r²SCAN+U run on LaCuTa2O7Cl (#123) finished: conventional cell volume = 176.0 Å³, number of formula units Z = 1
rVV10 run on Hf2SeS3 (Pm) finished: conventional cell volume (12 atoms) = 285.8 Å³, volume per atom = 23.81 Å³
DFT (r2SCAN) run on MgHg2ZnS4 (#160) finished: conventional cell volume (hexagonal axes) = 563.0 Å³, number of formula units Z = 3, volume per atom = 23.46 Å³
rigid-ion Morse (force field) run on Sn3GeO8 (#121) finished: conventional cell volume = 269.6 Å³, number of formula units Z = 2